[r²SCAN] B11 TiAu [P4/nmm], (101) surface, ending in Ti over Au: outward displacement of the outermost Ti atoms relative to the slab centre = -0.32 angstrom
[HSE] ThPbO3 [P4/nmm]: volume = 17.6 Å3/atom